Simulation summary

vdW-DF predicts that Cs<sub>3</sub>NbO<sub>4</sub> (space group Imm2, #44) ((001) plane strained biaxially by -1.5%) has a calculated electronic band gap of 3.43 eV. PBEsol gives Al6N5As (space group R3) a second-order elastic constant C<sub>33</sub> of 288.9 GPa, a second-order elastic constant C<sub>44</sub> of 77.37 GPa, a Poisson's ratio from the Hill-averaged bulk and shear moduli of 0.268, a theoretical Vickers hardness (H<sub>v</sub>, empirical model) of 13.31 GPa, an aggregate compressional wave velocity V<sub>P</sub> of 8.876 km/s and a polycrystalline transverse sound velocity of 4.994 km/s. r2SCAN predicts that La<sub>2</sub>MgRhO<sub>6</sub> (space group P-1, #2) has a Fermi-level DOS projected onto La 5d orbitals (per eV per La atom) of 0.052, a Fermi-level DOS projected onto La 4f orbitals (per eV per La atom) of 0.017, a Fermi-level DOS projected onto Rh 4d orbitals (per eV per Rh atom) of 1.59 and a Fermi-level DOS projected onto O 2p orbitals (per eV per O atom) of 0.19. r2SCAN+SOC predicts that HfCuAl (space group Immm, #71) has a near-Fermi-level density of states (DOS, window half-width ≈ 0.2 eV) of 0.643 states/eV per atom. r2SCAN+rVV10 gives Ba<sub>6</sub>Te<sub>3</sub>Se<sub>2</sub>S (space group C2/m, #12) (absolute temperature 600 K) a cutoff frequency for 50% of the phonon heat transport of 38 1/cm and a cutoff frequency for 90% of the phonon heat transport of 81 1/cm. PBEsol gives Sc3VO6 (space group R3) a volume per atom of 11.0 Å³/atom. r2SCAN+rVV10 predicts that Sr<sub>3</sub>GeP<sub>4</sub> (space group Pnma, #62) has a stiffness matrix element C<sub>44</sub> of 25.3 GPa, a stiffness matrix element C<sub>55</sub> of 21.6 GPa and a stiffness matrix element C<sub>66</sub> of 39.0 GPa. HSE06 predicts that a (110)-oriented Mg<sub>3</sub>HgSe<sub>4</sub> surface (space group Pmn2<sub>1</sub>, #31) (MgSe termination above MgSe and MgSe, from the bulk band edges) has a surface electron affinity of 3.91 eV. r2SCAN gives Y<sub>3</sub>RhPt<sub>2</sub>In<sub>2</sub>Ge (space group Amm2, #38) an EFG tensor eigenvalue V<sub>zz</sub> for Ge of -4.15 ×10²¹ V/m², an asymmetry parameter η of the Ge EFG tensor of 0.50, a Ge quadrupolar coupling magnitude of 19.7 MHz and a highest Ge NQR frequency of 3.21 MHz. HSE06 gives VGaF<sub>6</sub> (space group R-3, #148) a unit-cell edge length a of 5.171 Å, a mass per unit volume of 3.810 g/cm3 and a distance from F to its farthest first-shell neighbor of 1.938 Å. r2SCAN+rVV10 gives palladium difluoride (PdF<sub>2</sub>) (space group P2<sub>1</sub>/c, #14) a monolayer thickness t (top to bottom atomic plane) of 2.14 Å, a d<sub>interlayer</sub> (bulk) of 3.80 Å and a shortest distance between atoms in adjacent layers of 2.82 Å. r2SCAN gives Ir<sub>4</sub>SiP (space group P4/mmm, #123) a T<sub>c</sub> assuming an effective Coulomb repulsion μ* of 0.10 of 0.60 K and a T<sub>c</sub> assuming an effective Coulomb repulsion μ* of 0.16 of 0.00 K.